DFT results

When Tl4(TeO3)3 (P31) is calculated with r2SCAN meta-GGA, the shear modulus is 10 GPa and the modulus of elasticity in tension is 25 GPa.